Computed values

When CsLuTe2 [I4/mcm, no. 140] is calculated with r2SCAN+rVV10, the total spin moment is 0.00 μB/formula unit. We ran BLYP on MgMn3Te4 [P-43m, no. 215] (remark: not the ground state) and found that its total spin moment per formula unit is 15.00 μB. We ran r²SCAN on L12 Ti3Al [Pm-3m] and found that its magnetic moment is 0.00 μB per formula unit. We ran r²SCAN on LaY2ScNi4 [Pmm2] and found that its magnetic moment is 0.00 μB per formula unit. We ran r²SCAN on ZnGaPS [R3m, no. 160] and found that its magnetic moment is 0.00 μB per formula unit. When KLuMnS3 [Cmcm, no. 63] is calculated with r²SCAN, the net moment is 0.00 μB per formula unit. When Sr3PbSc2As2O12 [Pn-3m, no. 224] is calculated with r²SCAN, the total spin moment is 0.00 μB per formula unit. When Ge3TeS2 [C2/m, no. 12] is calculated with r2SCAN+rVV10, the total magnetic moment per formula unit is 0.00 μB. When NiPtO4 [P2/c, no. 13] is calculated with r2SCAN+rVV10, the total spin moment is 0.00 μB/formula unit. We ran r2SCAN+D4 on ZnAl2Sb2I2 [P-4m2, no. 115] and found that its total spin moment is 0.00 μB per formula unit. When MnFe4 [P-1, no. 2] is calculated with GGA-PBEsol (remark: another spin order may be lower), the total magnetic moment per formula unit is 9.19 μB. When LaCu5Si [Pnma, no. 62] is calculated with r²SCAN, the magnetic moment per formula unit is 0.00 μB. We ran r²SCAN on HfTi2Au6 [Immm] and found that its net moment is 0.00 μB per formula unit. We ran r²SCAN on Mg2Au5 [C2/c, no. 15] and found that its total spin moment is 0.00 μB/formula unit. When Sr6Y2Al4O15 [C2] is calculated with r²SCAN, the total magnetic moment per formula unit is 0.00 μB. When La3Si2 [P4/mbm, no. 127] is calculated with rev-vdW-DF2, the total spin moment is 0.00 μB/formula unit. We ran r²SCAN on Sc5N4 [R-3m] and found that its magnetic moment is 0.00 μB per formula unit. When LaFeF6 [C2/m, no. 12] is calculated with r2SCAN+U, the net moment is 0.00 μB/formula unit. When TaMoSe [P4/nmm] is calculated with optB86b-vdW, the magnetic moment is 0.00 μB per formula unit. When Sn3Ge [Pmn21] is calculated with r²SCAN, the magnetic moment is 0.00 μB/formula unit. When La12Bi3TaO28 [C2/m, no. 12] is calculated with r2SCANh, the net magnetic moment is 0.00 μB/formula unit. When ScUS3 [Cmcm, no. 63] is calculated with r2SCAN+rVV10, the net magnetic moment is 0.00 μB per formula unit. When K3GdSi2O7 [P63/mcm, no. 193] is calculated with r²SCAN, the magnetic moment per formula unit is 7.00 μB. We ran r2SCAN+U+rVV10 on TlMnSnBr6 [P312, no. 149] and found that its total magnetic moment is 0.00 μB/formula unit.